Mg2ZrO4 (C2/m) by r²SCAN => ratio of bulk modulus to shear modulus 2.22, longitudinal sound velocity 7.74 km/s, transverse acoustic velocity 4.10 km/s, average speed of sound 4.59 km/s, T_Debye 582 K, minimum phonon thermal conductivity 1.6 W m-1 K-1
Rb2SnCl6 (111)/Cs2PtCl6 (111) heterojunction by r2SCAN+rVV10 with HSE06 band edges => valence band offset E_v(film) − E_v(substrate) -0.224 eV, conduction band offset E_c(film) − E_c(substrate) 0.396 eV
NiRhTeO6 (P42nm), at 600 K by r2SCAN+U => phonon frequency below which 50% of the heat is carried 99 cm^-1, phonon frequency below which 90% of the heat is carried 197 cm^-1
Ti2WGe6 (C222) by r²SCAN => ε_2^inter(3 eV) 23, ε_2^inter(5 eV) 18
SrMgF4 (Cmc21), interstitial H, in the growth that favours it most by r2SCAN with HSE06 band edges => defect formation energy of the +1 charge state for E_F at the valence band edge -3.50 eV, defect formation energy of the 0 charge state for E_F at the valence band edge 3.27 eV, defect formation energy of the -1 charge state for E_F at the valence band edge 9.09 eV
VNi9In2 (P4/mmm) by r²SCAN => ratio of absorption cross-section to particle volume for a small sphere suspended in water at wavelengths of 400 to 700 nm 14 μm²/μm³, ratio of absorption cross-section to particle volume for a small sphere suspended in water at wavelengths of 700 to 1350 nm 2.6 μm²/μm³
KCdSbCl6 (P312) by r²SCAN => lowest zone-center optical phonon frequency (negative if imaginary) 26.55 cm^-1, average electronic part of the relative permittivity 3.090, directionally averaged long-wavelength refractive index 1.758, birefringence (n_e − n_o) -0.161
Ti2PdAgAl2 (P-6m2) by GGA-PBEsol => B_0 136 GPa
Nb3VTe8 (P-6m2) by r2SCAN+rVV10 => ρ 6.91 g/cc
Li2YPO (P4/mmm) by HSE => theoretical electronic band gap 0.56 eV
PbAs2O6 (P-31m), native lead interstitial by r2SCAN with HSE06 band edges (remark: further charges may be stable) => ZPL energy for hole capture by the +1 charge state 2.95 eV, relaxation energy for hole capture in charge state +1 0.73 eV, mean phonon energy of the q → q + 1 hole-capture transition with q = +1 55 meV, S (Huang–Rhys, lower bound) for h⁺ capture at q = +1 13.3, classical hole capture barrier (q = +1) 1.70 eV, PL peak position for radiative hole capture by the +1 charge state 2.22 eV
Y10Sn3Sb3 (P-62m) by r²SCAN => ε_1 at 633 nm 3.4, dielectric loss factor ε″ at 633 nm wavelength 16
AgBC4P4 (P-43m) by HSE => theoretical electronic band gap 4.06 eV
amorphous Hf60Al16Zr16La8 oxide by r2SCAN+rVV10 (remark: a learned potential made the glass; this method failed its lab check; its conductivities tend to be low) => Allen–Feldman thermal conductivity κ_AF at T = 600 K 0.985 W m-1 K-1
stannite Cu2CdSnSe4 (I-42m), antisite tin on the copper sublattice by r2SCAN with HSE06 band edges (remark: further charges may be stable) => number of unpaired electrons in the +3 charge state 0.00, number of unpaired electrons in the +2 charge state 1, number of unpaired electrons in the +1 charge state 0.00
Sr2Ca(AsO4)2 (R-3m) by r²SCAN (remark: has imaginary modes) => high-frequency dielectric constant ε_∞ 3.17, index of refraction 1.78, refractive index anisotropy (Δn) 0.020, reflectance R (hν < E_g) 0.079, electronic dipole polarizability 17.7 Å³ per formula unit, highest polar LO phonon frequency 978 cm^-1
LuScO3 (P63cm), calculated at 600 K by r²SCAN => percentage ratio of third-order to harmonic forces under classical thermal sampling 21, four-phonon share of heat-carrying phonon scattering in per cent 8, tunnelling contribution as a percentage of thermal conductivity 17
RbBiBe2Cl8 (R-3) by r2SCAN+rVV10 => electron effective mass in the ab plane 3.4 mₑ, electron effective mass m_e* along the c direction 14 mₑ
CeBiOS2 (P4/nmm) by r2SCAN+rVV10 => V/N 21.7 Å³/atom
LiCu2VS3Se (Cm) by r2SCAN+SOC (remark: doubtful) => electron effective mass 2.92 mₑ
MgCu3B (P63/mmc) by r²SCAN => DOS near E_F (about ±0.2 eV) 0.192 states/eV per atom
Fr4Np3Si4O17 (C2/m) by r2SCAN+U => Np 6d orbital occupancy per atom 1.5, neptunium 6d band centre (filled states only, valence band top at zero) -4.15 eV, Np 5f orbital occupancy per atom 3.6, neptunium 5f band centre (filled states only, valence band top at zero) -1.57 eV, Si 3p orbital occupancy per atom 0.9, silicon 3p band centre (filled states only, valence band top at zero) -5.03 eV
V2O3 (C2/c), u: 7.5, double counting: following, kelvin: 600 by r2SCAN+DMFT at 600 K with U = 7.5 eV => share of the density of states projected onto magnetic ions at the poorer gap edge in dynamical mean-field theory (0 if there is no gap or a wide band sets it) 90 %
Sr2HgP2 (Cmc21) by r2SCAN+rVV10 => V/N 26.6 Å³/atom
ErW(CN)8·4H2O (P4/nmm) by r2SCAN+rVV10 => ΔE_f -0.39 eV atom⁻¹
LiHfSnP3 (P-3m1) by r2SCAN+rVV10 => B_0 51 GPa
CsCu3S3 (Pm-3n) by r²SCAN => B_0 70 GPa
CaYSbS (R3m) by GGA-PBEsol => lowest zone-center optical phonon frequency (negative if imaginary) 126.5 cm^-1
CsLu3Cu2Te6 (C2/m) by r2SCAN+rVV10 => copper 3d band centre (filled states only, valence band top at zero) -2.54 eV, Te 5s orbital occupancy per atom 1.7, tellurium 5s band centre (filled states only, valence band top at zero) -11.33 eV, Te 5p orbital occupancy per atom 4.6, tellurium 5p band centre (filled states only, valence band top at zero) -2.84 eV
Ba2Pt4AgZn3 (P-4m2) by r²SCAN => main component V_zz of the EFG tensor at Ba 0.76 ×10²¹ V/m², absolute value of the nuclear quadrupole coupling constant of barium 4.33 MHz, frequency of the uppermost Ba NQR line 2.23 MHz, η of the EFG at Ag 0.00
rhombohedral Al2O3 (0001) covered by LaRu2 (111) by r2SCAN+rVV10 => shortest film–substrate distance 2.54 Å, interface dipole (ID) -0.98 eV
Cr2FeIr (Immm) by r²SCAN => electronic density of states at the Fermi level N(E_F) 0.74 per eV per atom